First-principles data

SnTe (space group Pm-3m) by r²SCAN+rVV10 => cell volume V 57.30 Å³, number of atoms in the cell 2, volume per atom 28.65 Å³
Co3TiS5 (space group I-4) by r²SCAN+rVV10 => unit cell volume 2341 Å³, number of formula units Z 16, volume per atom 16.26 Å³
Cs2CrCl4 (space group Cmce) by r²SCAN+U => unit cell volume 908.3 Å³, number of atoms in the cell 28
Li6Dy4S9 (space group R3m) by r2SCAN => cell volume V (hexagonal axes) 1133 Å³, number of atoms in the cell 57, volume per atom 19.88 Å³
Ga2PAs (space group P3m1) by PET-OMat-S+D3(BJ) (machine-learned potential) => cell volume 86.11 Å³, number of formula units Z 1, volume per atom 21.53 Å³
PdNi (space group R-3m) by PBEsol => cell volume (hexagonal axes) 76.32 Å³, number of formula units Z 3
cobaltous sulfide (space group P63/mmc) by PBEsol => unit cell volume 171.1 Å³, number of atoms in the cell 12
scandium sesquioxide (space group C2/m) by PBEsol => conventional cell volume 238.5 Å³, number of formula units Z 4